[r²SCAN] CaCu2In3 (space group No. 63): unit cell volume = 511.9 Å³, number of atoms in the cell = 24
[PET-OMAD-S (machine-learned potential)] GeO4Sn (space group No. 113): unit cell volume = 129.1 Å³, number of atoms in the cell = 12, volume per atom = 10.76 Å³
[r2SCAN+U+rVV10] Cl8Ge3Mn (space group No. 1): unit cell volume = 310.0 Å³, number of atoms in the cell = 12
[PBEsol] Bi2Ga2O7Sr (space group No. 155): unit cell volume (hexagonal axes, Z = 3) = 618.8 Å³, volume per atom = 17.19 Å³
[r²SCAN] Al2LaO6Y (space group No. 121): unit cell volume = 210.3 Å³, number of atoms in the cell = 20, volume per atom = 10.52 Å³
[r2SCAN+rVV10] AgPdY (space group No. 63): unit cell volume = 241.3 Å³, number of atoms in the cell = 12
[PBE] Ir2RuPtSi8 (space group Pmm2): unit cell volume (Z = 1) = 188.1 Å³
[SCAN+rVV10] CaNiO6Ru (space group No. 149): unit cell volume = 106.4 Å³, number of atoms in the cell = 9
[BEEF-vdW] AgZr2 (space group No. 139): unit cell volume = 130.5 Å³, number of atoms in the cell = 6
[PET-MAD-S 1.6 (machine-learned potential)] F6Na2Th (space group No. 189): unit cell volume = 116.2 Å³, number of formula units Z = 1
[PBEsol] Sn2CdHgS4 (space group P2/m): unit cell volume = 194.8 Å³, number of formula units Z = 1
[SevenNet-0+D3(BJ) (machine-learned potential)] Ga4TeSeS2 (space group P1): unit cell volume = 391.8 Å³, number of atoms in the cell = 16